Simulation summary

According to DFT (r2SCAN), intermetallic TaVRhIr (I4̄m2) has an occupation n_5d per Ir atom of 7.9 and a barycentre of the filled part of the Ir 5d band referenced to the Fermi energy of -3.50 eV.
According to DFT (r2SCAN), CeZnGe (cerium zinc germanide) (P6₃/mmc) has an occupation n_5d per Ce atom of 2.3, a barycentre of the filled part of the Ce 5d band referenced to the Fermi energy of -2.25 eV, an occupation n_4f per Ce atom of 1.2, a barycentre of the filled part of the Ce 4f band referenced to the Fermi energy of -0.33 eV, an occupation n_3d per Zn atom of 9.9 and a barycentre of the filled part of the Zn 3d band referenced to the Fermi energy of -7.58 eV.
At the r2SCAN+rVV10 level, C₁₃H₁₃ClN₄O₆ (P1̄) shows an occupation n_2p per C atom of 2.6, a centroid of the occupied C 2p PDOS (E_VBM = 0) of -5.03 eV, an occupation n_1s per H atom of 0.6, a centroid of the occupied H 1s PDOS (E_VBM = 0) of -5.78 eV, an occupation n_2p per O atom of 4.6 and a centroid of the occupied O 2p PDOS (E_VBM = 0) of -3.58 eV.
According to r2SCAN+U, BaMn₂O₄ (barium manganese oxide) (P2₁/m) has an occupation n_5p per Ba atom of 5.9, a centroid of the occupied Ba 5p PDOS (E_VBM = 0) of -12.10 eV, an occupation n_3d per Mn atom of 4.9, a centroid of the occupied Mn 3d PDOS (E_VBM = 0) of -3.74 eV, an occupation n_2p per O atom of 5.1 and a centroid of the occupied O 2p PDOS (E_VBM = 0) of -3.38 eV.
At the DFT (r2SCAN) level, Nb₃InC (niobium indium carbide) (Cmcm) shows an occupation n_4d per Nb atom of 4.1, a barycentre of the filled part of the Nb 4d band referenced to the Fermi energy of -2.60 eV, an occupation n_5s per In atom of 1.0, a barycentre of the filled part of the In 5s band referenced to the Fermi energy of -6.49 eV, an occupation n_5p per In atom of 2.3 and a barycentre of the filled part of the In 5p band referenced to the Fermi energy of -2.73 eV.
At the r2SCAN+U level, Zn3Fe8GaO16 (Pm) shows an occupation n_3d per Zn atom of 9.9, a centroid of the occupied Zn 3d PDOS (E_VBM = 0) of -6.28 eV, an occupation n_3d per Fe atom of 5.7, a centroid of the occupied Fe 3d PDOS (E_VBM = 0) of -7.02 eV, an occupation n_4s per Ga atom of 0.5 and a centroid of the occupied Ga 4s PDOS (E_VBM = 0) of -7.92 eV.
According to r2SCAN+rVV10, C₁₀H₁₂N₂O₆S₂ (P2₁/c) has an occupation n_2p per C atom of 2.9, a centroid of the occupied C 2p PDOS (E_VBM = 0) of -4.78 eV, an occupation n_1s per H atom of 0.6, a centroid of the occupied H 1s PDOS (E_VBM = 0) of -7.06 eV, an occupation n_2p per O atom of 4.9 and a centroid of the occupied O 2p PDOS (E_VBM = 0) of -3.55 eV.
According to r2SCAN+rVV10, Ba₇Fe₆S₁₄ (barium iron sulfide) (C2/c) has an occupation n_5p per Ba atom of 6.0, a centroid of the occupied Ba 5p PDOS (E_VBM = 0) of -12.79 eV, an occupation n_3d per Fe atom of 6.4, a centroid of the occupied Fe 3d PDOS (E_VBM = 0) of -3.25 eV, an occupation n_3p per S atom of 5.2 and a centroid of the occupied S 3p PDOS (E_VBM = 0) of -2.69 eV.
According to DFT (r2SCAN), intermetallic Rh₅GaSn₂ (Pbam) has an occupation n_5s per Sn atom of 1.2, a barycentre of the filled part of the Sn 5s band referenced to the Fermi energy of -8.65 eV, an occupation n_5p per Sn atom of 2.4 and a barycentre of the filled part of the Sn 5p band referenced to the Fermi energy of -4.43 eV.
At the DFT (r2SCAN) level, BaGaF₅ (barium gallium fluoride) (C2/c) shows an occupation n_2p per F atom of 5.7 and a centroid of the occupied F 2p PDOS (E_VBM = 0) of -1.29 eV.
According to DFT (r2SCAN), SrMgZnF₆ (strontium magnesium zinc fluoride) (P3̄1c) has an occupation n_3d per Zn atom of 10, a centroid of the occupied Zn 3d PDOS (E_VBM = 0) of -2.48 eV, an occupation n_2p per F atom of 5.8 and a centroid of the occupied F 2p PDOS (E_VBM = 0) of -2.13 eV.
According to r2SCAN+U, Bi2FeGaO6 (P1) has an occupation n_4s per Ga atom of 0.5, a centroid of the occupied Ga 4s PDOS (E_VBM = 0) of -5.91 eV, an occupation n_4p per Ga atom of 0.8, a centroid of the occupied Ga 4p PDOS (E_VBM = 0) of -3.95 eV, an occupation n_2p per O atom of 5.0 and a centroid of the occupied O 2p PDOS (E_VBM = 0) of -2.65 eV.
At the DFT (r2SCAN) level, K2LiGaAs2 (Cmce) shows an occupation n_3p per K atom of 6.0, a centroid of the occupied K 3p PDOS (E_VBM = 0) of -14.66 eV, an occupation n_4s per Ga atom of 1.1, a centroid of the occupied Ga 4s PDOS (E_VBM = 0) of -6.48 eV, an occupation n_4p per Ga atom of 2.0 and an occupation n_4s per As atom of 1.6.
At the DFT (r2SCAN) level, YPd₆As₄ (yttrium palladium arsenide) (P6̄m2) shows an occupation n_4d per Y atom of 2.0, a barycentre of the filled part of the Y 4d band referenced to the Fermi energy of -3.15 eV, an occupation n_4d per Pd atom of 9.2, a barycentre of the filled part of the Pd 4d band referenced to the Fermi energy of -3.55 eV, an occupation n_4s per As atom of 1.6 and a barycentre of the filled part of the As 4s band referenced to the Fermi energy of -11.89 eV.
At the DFT (r2SCAN) level, Zr6IrPd (I4/mmm) shows an occupation n_4d per Zr atom of 3.1, a barycentre of the filled part of the Zr 4d band referenced to the Fermi energy of -1.62 eV, an occupation n_5d per Ir atom of 8.0, a barycentre of the filled part of the Ir 5d band referenced to the Fermi energy of -3.17 eV, an occupation n_4d per Pd atom of 9.2 and a barycentre of the filled part of the Pd 4d band referenced to the Fermi energy of -3.79 eV.
At the DFT (r2SCAN) level, Ba2Cu3As4 (Ibam) shows an occupation n_4p per As atom of 4.2 and a barycentre of the filled part of the As 4p band referenced to the Fermi energy of -3.14 eV.
At the r2SCAN+rVV10 level, HgSnPo (P4/nmm) shows an occupation n_6p per Po atom of 4.2 and a barycentre of the filled part of the Po 6p band referenced to the Fermi energy of -2.81 eV.
At the DFT (r2SCAN) level, Pd₂ZrSb (palladium zirconium antimonide) (P6₃/mmc) shows an occupation n_5p per Sb atom of 3.6 and a barycentre of the filled part of the Sb 5p band referenced to the Fermi energy of -3.91 eV.
According to DFT (r2SCAN), V5Cr4Mn (P4/mmm) has an occupation n_3d per V atom of 3.9, a barycentre of the filled part of the V 3d band referenced to the Fermi energy of -1.61 eV, an occupation n_3d per Cr atom of 5.2, a barycentre of the filled part of the Cr 3d band referenced to the Fermi energy of -1.60 eV, an occupation n_3d per Mn atom of 5.9 and a barycentre of the filled part of the Mn 3d band referenced to the Fermi energy of -2.14 eV.
At the DFT (r2SCAN) level, Ca₂NiPtP₂ (calcium nickel platinum phosphide) (Pmc2₁) shows an occupation n_3d per Ni atom of 8.9, a barycentre of the filled part of the Ni 3d band referenced to the Fermi energy of -2.21 eV, an occupation n_5d per Pt atom of 9.1, a barycentre of the filled part of the Pt 5d band referenced to the Fermi energy of -3.93 eV, an occupation n_3p per P atom of 4.3 and a barycentre of the filled part of the P 3p band referenced to the Fermi energy of -3.70 eV.
At the r2SCAN+rVV10 level, PuSe₂Br₂ (P1̄) shows an occupation n_6d per Pu atom of 2.3, an occupation n_5f per Pu atom of 5.1, a centroid of the occupied Pu 5f PDOS (E_VBM = 0) of -1.32 eV, an occupation n_4p per Se atom of 4.1, a centroid of the occupied Se 4p PDOS (E_VBM = 0) of -2.35 eV and an occupation n_4p per Br atom of 5.2.
At the DFT (r2SCAN) level, LaZn₂Ge₂ (lanthanum zinc germanide) (P4/nmm) shows an occupation n_4s per Ge atom of 1.6, a barycentre of the filled part of the Ge 4s band referenced to the Fermi energy of -9.08 eV, an occupation n_4p per Ge atom of 3.4 and a barycentre of the filled part of the Ge 4p band referenced to the Fermi energy of -3.42 eV.
According to DFT (r2SCAN), Zr₆FeTe₂ (zirconium iron telluride) (P6̄2m) has an occupation n_5p per Te atom of 4.2 and a barycentre of the filled part of the Te 5p band referenced to the Fermi energy of -5.14 eV.
At the r2SCAN+rVV10 level, C₁₈H₂₈CoN₆O₁₂ (P1̄) shows an occupation n_2p per C atom of 2.4, a centroid of the occupied C 2p PDOS (E_VBM = 0) of -6.46 eV, an occupation n_2p per O atom of 4.7 and a centroid of the occupied O 2p PDOS (E_VBM = 0) of -4.82 eV.